First-principles data

Mg2SeTe in I-42d, electrons in the conduction band; r2SCAN with spin–orbit coupling; maximum PF/τ at 300 K with a Seebeck coefficient of at least 100 μV/K in magnitude: 1.8 ×10¹⁰ W/(m K² s); maximum PF/τ at 600 K with a Seebeck coefficient of at least 100 μV/K in magnitude: 20 ×10¹⁰ W/(m K² s)